Computed values

Calculations on SnSi4Ge5 in R3m, #160 with PBE yield a cell volume V (hexagonal axes, 30 atoms) of 702.2 Å³ and a volume per atom of 23.41 Å³.
With PET-OMat-S (machine-learned potential), we obtain for HfTi3CrC5 in R3m, #160 a unit cell volume (hexagonal axes) of 309.6 Å³ and a number of atoms in the cell of 30.
Calculations on CsYIn2I6 in R3, #146 with r²SCAN+SOC yield a conventional cell volume (hexagonal axes, 30 atoms) of 1492 Å³ and a volume per atom of 49.74 Å³.
With r²SCAN, we obtain for Ta2V3Si in R-3m, #166 a unit cell volume (hexagonal axes, 18 atoms) of 263.0 Å³ and a volume per atom of 14.61 Å³.
Calculations on ZrMoGe2Sb2 in P4mm with HISS yield a volume of the unit cell (6 atoms) of 113.8 Å³ and a volume per atom of 18.96 Å³.
Calculations on NaAuI2 in P-42m, #111 with r²SCAN+rVV10 yield a cell volume V (8 atoms) of 300.8 Å³ and a volume per atom of 37.60 Å³.
Calculations on InSnI3 in C2/m, #12 with r²SCAN yield a unit cell volume (Z = 4) of 838.7 Å³ and a volume per atom of 41.93 Å³.
Calculations on Ag4Ga4Se3S5 in P1, #1 with HSE06 yield a cell volume (16 atoms) of 368.6 Å³ and a volume per atom of 23.04 Å³.
Calculations on Si2GeN4 in P21/m, #11 with MACE-MPA-0 (machine-learned potential) yield a cell volume (Z = 2) of 157.5 Å³ and a volume per atom of 11.25 Å³.
Calculations on Zr6FeGa2 in P-62m, #189 with r²SCAN yield a unit cell volume of 177.9 Å³ and a number of formula units Z of 1.
Calculations on HfTiW2Si4 in Pmm2, #25 with PBE yield a volume of the conventional unit cell of 125.6 Å³, a number of formula units Z of 1 and a volume per atom of 15.70 Å³.
With PBEsol, we obtain for BaBiBS4 in C2/m, #12 a conventional cell volume of 665.0 Å³ and a number of atoms in the cell of 28.
Calculations on CsAgO in I4/mmm, #139 with PBE yield a volume of the conventional unit cell of 683.4 Å³ and a number of atoms in the cell of 24.
With PBEsol, we obtain for YTi2Al9 in P-3m1 a volume of the unit cell (12 atoms) of 197.8 Å³.
Calculations on Hg3SnZnTe5 in R3m, #160 with PET-OMat-S (machine-learned potential) yield a unit cell volume (hexagonal axes) of 868.1 Å³, a number of atoms in the cell of 30 and a volume per atom of 28.94 Å³.
With r²SCAN, we obtain for Ni2Zn3 in P4/m, #83 a volume of the unit cell (Z = 2) of 119.8 Å³ and a volume per atom of 11.98 Å³.
Calculations on RuPt2RhAl2 in P-4m2 with PET-MAD-S 1.6 (machine-learned potential) yield a conventional cell volume (6 atoms) of 101.8 Å³.
Calculations on Sr2PdO3 in Immm, #71 with GAM yield a volume of the conventional unit cell (Z = 2) of 192.2 Å³ and a volume per atom of 16.02 Å³.
With Stillinger-Weber (force field), we obtain for Cd2Hg2ZnSTe4 in Cm, #8 a cell volume of 613.0 Å³, a number of atoms in the cell of 20 and a volume per atom of 30.65 Å³.
Calculations on arsenious oxide (As2O3) in R3m, #160 with SCAN+rVV10 yield a unit cell volume (hexagonal axes) of 265.3 Å³, a number of formula units Z of 3 and a volume per atom of 17.69 Å³.
Calculations on SrAgInF6 in P42nm with r²SCAN yield a unit cell volume of 306.4 Å³ and a number of atoms in the cell of 18.
With r²SCAN+rVV10, we obtain for C18H20N4O6 in P-1, #2 a conventional cell volume (Z = 1) of 420.5 Å³.
Calculations on Mg2Zn4Se3Te3 in P3m1 with OFR2 yield a unit-cell volume (Z = 1) of 315.4 Å³ and a volume per atom of 26.29 Å³.
Calculations on Na2LiInI4 in I4/mmm, #139 with PBEsol yield a cell volume V of 533.7 Å³ and a number of formula units Z of 2.